Computed values

According to DFT (r2SCAN), rhombohedral Zn12Au6Mn in R-3, No. 148 has a site moments (Mn) of 3.87 μB. According to DFT (r2SCAN), Pd2PtAu2 in C2/m has a site moments (Pd) of 0.13 μB and a site moments (Pt) of 0.18 μB. At the r2SCAN+rVV10 level, orthorhombic UAuBa2S5 in Cmc21, No. 36 shows a site moments (U) of 1.48 μB. According to r2SCAN+U, rhombohedral IrNi2ZnO6 in R3, No. 146 has a site moments (Zn) of -0.03 μB and a site moments (Ir) of -0.98 μB.